With HSE, we obtain for PtV<sub>5</sub> in C2/m, no. 12 a unit cell volume of 158.8 Å³ and a number of formula units Z of 2.
Calculations on Ru<sub>2</sub>MnTa<sub>3</sub> in P4/mmm, no. 123 with MACE-MPA-0 (machine-learned potential) yield a unit cell volume of 91.97 Å³ and a number of atoms in the cell of 6.